Simulation summary

Calculations on ScAg2Al3 [P6/mmm] with AM05 yield a near-Fermi-level density of states (DOS, window half-width ≈ 0.2 eV) of 0.292 states/eV per atom.
Calculations on Li<sub>12</sub>Na<sub>2</sub>KRbSi<sub>4</sub>O<sub>16</sub> [I4/m, #87] with r²SCAN yield a valence-band separation E<sub>v1</sub> − E<sub>v2</sub> of 0.02 eV.
With r²SCAN, we obtain for GaIr<sub>2</sub>Ba<sub>2</sub> [C2/c, #15] a Ga NQCC (absolute value) of 34.6 MHz and a frequency of the uppermost Ga NQR line of 18.7 MHz.
With r²SCAN, we obtain for B4 ZnO a lowest zone-center optical phonon frequency (negative if imaginary) of 92.09 1/cm, an average lattice thermal conductivity at 300 K of 48.44 W/(m K), a lattice contribution to the thermal conductivity normal to the c axis at 300 K of 45.92 W/(m K), a phonon thermal conductivity along the c-axis at 300 K of 53.46 W/(m K) and a lattice thermal conductivity (κ<sub>xx</sub> + κ<sub>yy</sub> + κ<sub>zz</sub>)/3 at 300 K with one isotope per element of 53.71 W/(m K). As measured, it has a thermal conductivity of 0.6 W/(cm K), a thermal conductivity of 60 W/(m K) (wurtzite, in the basal plane) and a thermal conductivity of 54 W/(m K) (single crystal, along c, 300 K).
With r²SCAN, we obtain for Al<sub>3</sub>InBN<sub>5</sub> [R3m, #160] a volume of 10.5 Å3/atom.
With r2SCAN+rVV10, we obtain for Pb<sub>3</sub>GeBr<sub>8</sub> [R-3m, #166] a 6s-projected electron count per Pb site in the occupied bands of 2.0, a centroid of the occupied Pb 6s PDOS (E<sub>VBM</sub> = 0) of -6.58 eV, a 6p-projected electron count per Pb site in the occupied bands of 1.4, a 4s-projected electron count per Ge site in the occupied bands of 2.0, a centroid of the occupied Ge 4s PDOS (E<sub>VBM</sub> = 0) of -6.13 eV and a 4p-projected electron count per Ge site in the occupied bands of 1.6.
With HISS, we obtain for a (0001)-oriented surface of SnPd<sub>2</sub>Se<sub>3</sub> [P-3m1, #164] (slab thickness = 10.0 Å) a computed energy gap of 0.00 eV.
Calculations on Mg2NiRuGe2 [Ibam] with r²SCAN (remark: metallic, and in good metals electrons carry most of the heat) yield a ratio of bulk to shear moduli (K/G) of 2.25, a longitudinal sound velocity v<sub>L</sub> of 5.20 km/s, a v<sub>t</sub> of 2.75 km/s, an average elastic wave velocity v<sub>m</sub> of 3.07 km/s, a θ<sub>Debye</sub> of 360 K and a κ<sub>ph</sub>,min of 0.92 W/(m K).
With r²SCAN, we obtain for Fe<sub>2</sub>La<sub>3</sub>O<sub>3</sub>P<sub>2</sub> [I4/mmm, #139] (shear strain of +1.5% between the [100] and [001] directions) a near-Fermi-level density of states (DOS, window half-width ≈ 0.2 eV) of 0.355 states/eV per atom, an energy relative to the unstrained structure of 0.682 meV/atom and a shear stress τ of 0.961 GPa.
With GGA-PBEsol, we obtain for fluorite-type CuAl2 [Fm-3m] a 300 K nanowire resistivity for a square cross section 8 nm on a side of 13.3 μΩ-cm.
With r²SCAN, we obtain for HgNaRb<sub>2</sub>F<sub>6</sub> [I4/mmm, #139] an electron effective mass in the ab plane of 2.3 m_0 and an electron effective mass along c of 2.3 m_0.
With GGA-PBEsol, we obtain for Cs<sub>2</sub>W<sub>3</sub>O<sub>12</sub>Te [P6<sub>3</sub>, #173] a formation energy per atom of -2.08 eV atom⁻¹.
With r²SCAN, we obtain for a pair made of nitrogen at the oxygen position and a vacant oxygen site (N<sub>O</sub>–Va<sub>O</sub>) in anatase TiO<sub>2</sub> [I4<sub>1</sub>/amd, #141] (remark: N_O–v_O(+1) is lower with its parts further apart; a level of N_O–v_O may be missing) a lowest energy found relative to the nearest-neighbour configuration for defects 3.73 Å apart in charge state +1 of 0.26 eV, a lowest energy found relative to the nearest-neighbour configuration for defects 3.78 Å apart in charge state +1 of -0.06 eV, a lowest energy found relative to the nearest-neighbour configuration for defects 3.97 Å apart in charge state +1 of 0.13 eV and a lowest energy found relative to the nearest-neighbour configuration for defects 4.51 Å apart in charge state +1 of 0.29 eV.
Calculations on AgCuPO4 [P21/c] (at 300 K) with r²SCAN yield a lattice thermal conductivity κ<sub>L</sub> in the a direction of 1.0 W/(m K), a κ<sub>lat</sub> (b axis) of 1.4 W/(m K) and a lattice thermal conductivity κ<sub>l</sub> in the c direction of 1.2 W/(m K).
Calculations on chalcopyrite GaCuTe<sub>2</sub> (+3% strain along [100], no Poisson relaxation) with PET-OMat-S (machine-learned potential) yield a lowest zone-center optical phonon frequency (negative if imaginary) of 54.68 1/cm.
With r2SCAN+rVV10 with HSE06 band edges, we obtain for nitrogen at the oxygen position (N<sub>O</sub>) in Au<sub>2</sub>Se<sub>3</sub>O<sub>10</sub> [Cmc2<sub>1</sub>, #36] (8b position, fractional coordinates 0.17, 0.28, 0.54, equilibrated with the material's decomposition products) (remark: further charges may be stable) a formation energy (charge +1, Fermi level at VBM) of 2.21 eV, a formation energy (charge 0, Fermi level at VBM) of 3.96 eV and a formation energy (charge -1, Fermi level at VBM) of 6.68 eV.
With r2SCAN+SOC, we obtain for n-type carriers in MgBiO<sub>3</sub> [Pnma, #62] (remark: The undoped crystal's own electrons and holes change the coefficient by 10 μV/K or more up to 10²¹ per cm³ at 300 K, up to 10²¹ at 600 K and up to 10²¹ at 900 K, and the second set's often at heavier doping and lower temperature too. Those values, of which some even have their sign reversed, hang on the overlap, and on giving electrons and holes the same relaxation time. r2SCAN can close a real gap. HSE06 gives these bands no gap) a S at carrier concentration 1e+18 cm⁻³ and T = 900 K of 1 μV/K, a S at carrier concentration 1e+19 cm⁻³ and T = 900 K of 1 μV/K, a S at carrier concentration 1e+20 cm⁻³ and T = 900 K of 1 μV/K and a S at carrier concentration 1e+21 cm⁻³ and T = 900 K of -6 μV/K.
With HSE06, we obtain for HoNaO<sub>2</sub> [C2/m, #12] (P2/m chemical order, 50% hetero-pairs) (remark: doubtful: it includes the strain energy of another functional's geometry) an energy per atom referenced to the R-3m atomic arrangement of -0.291 meV/atom.
With r²SCAN, we obtain for Ga<sub>6</sub>IrCa [P4/mmm, #123] an ε<sub>2</sub>^inter(0.5 eV) of 67, an ε<sub>2</sub>^inter(0.75 eV) of 52, an ε<sub>2</sub>^inter(1 eV) of 35, an ε<sub>2</sub>^inter(1.25 eV) of 27, an ε<sub>2</sub>^inter(1.5 eV) of 22 and an ε<sub>2</sub>^inter(2 eV) of 16.
With r2SCAN+rVV10, we obtain for Ce<sub>2</sub>LaTl<sub>3</sub>Se<sub>6</sub> [C2/m, #12] a mean Bader effective charge Q<sub>B</sub> of Tl of 0.56 e, a mean Bader effective charge Q<sub>B</sub> of La of 1.83 e, a mean Bader effective charge Q<sub>B</sub> of Ce of 1.79 e and a mean Bader effective charge Q<sub>B</sub> of Se of -1.18 e.
With GGA-PBEsol, we obtain for PbSn<sub>4</sub>GeSi<sub>2</sub> [Cm, #8] (ε<sub>biax</sub> = +3% in the (001) plane) a lowest zone-center optical phonon frequency (negative if imaginary) of 23.44 1/cm.
Calculations on the (111) surface of Mg5CdS6 [C2/m] (ending in Mg2S2 over MgCdS2) with r²SCAN yield a perpendicular relaxation of the outermost sulfur atoms away from the slab's central plane of 0.10 Å and a perpendicular relaxation of the outermost magnesium atoms away from the slab's central plane of -0.25 Å.
With r²SCAN, we obtain for AlGa<sub>2</sub>Hf [I4/mmm, #139] an ε<sub>2</sub>^inter(3 eV) of 32 and an ε<sub>2</sub>^inter(5 eV) of 13.
With r²SCAN, we obtain for AuLaGe<sub>3</sub> [Cmcm, #63] an ε<sub>2</sub>^inter(0.5 eV) of 77, an ε<sub>2</sub>^inter(0.75 eV) of 34, an ε<sub>2</sub>^inter(1 eV) of 27, an ε<sub>2</sub>^inter(1.25 eV) of 28, an ε<sub>2</sub>^inter(1.5 eV) of 31 and an ε<sub>2</sub>^inter(2 eV) of 23.